Calculated properties

HSE run on K₂EuP₄O₁₂ in I4̄ finished: theoretical lowest direct bandgap = 2.83 eV
HSE run on Rb₃TaTe₃Se in R3m finished: theoretical lowest direct bandgap = 2.14 eV
HSE run on InAl₂N₃ in Cmc2₁ finished: theoretical lowest direct bandgap = 3.51 eV, theoretical electronic band gap Eg with SOC included = 3.51 eV
HSE run on Na2AgTcF8 in Cmmm finished: theoretical lowest direct bandgap = 2.13 eV
HSE run on RaSrMnWO₆ in F4̄3m finished: theoretical lowest direct bandgap = 3.23 eV, theoretical electronic band gap Eg with SOC included = 3.20 eV
HSE run on ordered NaHg₀.₅Cd₀.₅Br₃ in R3 finished: theoretical lowest direct bandgap = 2.44 eV, theoretical electronic band gap Eg with SOC included = 2.38 eV, theoretical spin-orbit-corrected direct band-gap energy = 2.39 eV
HSEsol run on Ba₆BiB₃S₁₂ in P2₁/c finished: theoretical lowest direct bandgap = 3.38 eV
HSE run on Li₃Ni₄SbO₈ in C2/m finished: theoretical lowest direct bandgap = 3.29 eV, theoretical electronic band gap Eg with SOC included = 3.29 eV
HSE run on BiRuTe in P2₁/c finished: theoretical lowest direct bandgap = 1.04 eV
r²SCAN run on Ba₃Y₂MoO₉ in Immm finished: theoretical lowest direct bandgap = 1.73 eV
r2SCAN+U run on Li₃Fe₂O₅ in C2/c finished: theoretical lowest direct bandgap = 0.60 eV
HSE run on Na5PaS5 in C2/m finished: theoretical lowest direct bandgap = 3.16 eV, theoretical electronic band gap Eg with SOC included = 2.91 eV, theoretical spin-orbit-corrected direct band-gap energy = 2.94 eV
HSE run on LiSiSe in P3̄m1 finished: theoretical lowest direct bandgap = 1.18 eV, theoretical electronic band gap Eg with SOC included = 1.08 eV
r2SCAN+rVV10 run on CeMgCl₆ in C2/m finished: theoretical lowest direct bandgap = 1.49 eV
HSE run on ordered CdSnSb₁.₅As₀.₅ in C2 finished: theoretical lowest direct bandgap = 0.16 eV, theoretical electronic band gap Eg with SOC included = 0.00 eV
HSE run on Sr₂CaMnO₆ in Pm finished: theoretical lowest direct bandgap = 0.41 eV